Simulation summary

1. ScZrFe10 (Pmmm): r²SCAN average atomic basin volume of scandium from Bader analysis 11.3 Å³, average atomic basin volume of zirconium from Bader analysis 14.7 Å³, average atomic basin volume of iron from Bader analysis 14.1 Å³